Task: estimate the RPA, on RPBE's structures result for the (0001) surface of BiPd2Te2 (P63/mmc).
Answer: hydrogen adsorption energy in the random phase approximation 0.63 eV